Computed values

GeNTe (Cm) by r2SCAN+rVV10 => energy above the convex hull 173 meV atom⁻¹, atomization energy per atom 3.76 eV/atom, crystal density 4.01 g/cm^3, ΔHf (incl. SOC) 0.035 eV/atom
SbGa₃NAs₃ (Pm) by rSCAN => calculated bandgap 0.00 eV
CaCuAuSn₂ (P2/c), 2 + 2 superlattice by r2SCAN+D3(BJ) => enthalpy of formation -0.42 eV/atom
In₃PSb₂ (P4/mmm) by MACE-MPA-0 (machine-learned potential) => enthalpy of formation 0.17 eV/atom